First-principles data

Compound & Space group & Case & Theory & Result \\
\hline
Pt$_{3}$Au & P4/mmm & (001) surface & r2SCAN & hydrogen adsorption energy calculated with the r²SCAN functional -0.05 eV; sulfur adsorption energy calculated with the r²SCAN functional -0.47 eV; difference in adsorption energies (H minus S) at the r²SCAN level 0.42 eV \\
Ni$_{4}$GeB & Pnma & (001) surface, slab: large & r2SCAN & hydrogen adsorption energy calculated with the r²SCAN functional -0.78 eV; chlorine adsorption energy calculated with the r²SCAN functional -1.62 eV; difference in adsorption energies (H minus Cl) at the r²SCAN level 0.84 eV \\